First-principles data

Q: What does HSE06 give for CaIn2PbCl6 (R3)?
A: The cell volume per atom is 33 Å³ per atom.